crystal & symmetry & system & functional & remark & result \\
\hline
a-Si-H (43 at.% H, balance Si, ρ = 1.873 g/cm³) & - & - & r2SCAN+rVV10 & a learned potential made the glass & harmonic heat capacity (500 K) 1.14 J/(g K); harmonic heat capacity (600 K) 1.21 J/(g K) \\
Zn3BeS4 & P-43m & - & r2SCAN & signs depend on the cell's orientation & second-harmonic coefficient (d14) 6.96 pm/V \\
Ag1 Nb3 S8 V1 & #160 & - & r2SCAN+rVV10 & - & density 4.77 g/cm³; energy above competing phases 46 meV/atom; cohesive energy 5.17 eV/atom; states at Fermi level 0.36 per eV per atom \\
C14H16N2O8Zn(110) slab & #2 & H termination above 2 H, H (out of 3 H) and C, from the bulk band edges & r2SCAN+rVV10 & - & surface ionization energy 5.20 eV \\
Ba1 Ca4 Pd5 & #123 & - & r2SCAN & - & interband ε2 (0.5 eV) 45; interband ε2 (0.75 eV) 38; interband ε2 (1 eV) 45; interband ε2 (1.25 eV) 37; interband ε2 (1.5 eV) 26; interband ε2 (2 eV) 9.8 \\
Ga2 Mn2 Se5 & #164 & absolute temperature 300 K & r2SCAN+rVV10 & - & median speed (heat carriers along the best direction) 1.7 km/s; median lifetime (heat carriers along the best direction) 8.9 ps \\
Sb2 Si1 Ti6 & #189 & - & r2SCAN & - & resistivity times mean free path along worst axis 49.0 ×10⁻¹⁶ Ω m² \\
Ge1 O6 Ti2 & #136 & conduction electrons & r2SCAN with spin–orbit coupling & - & highest power factor over relaxation time (300 K) 7.5 ×10¹⁰ W/(m K² s); highest power factor over relaxation time (600 K) 21 ×10¹⁰ W/(m K² s); highest power factor over relaxation time (900 K) 33 ×10¹⁰ W/(m K² s) \\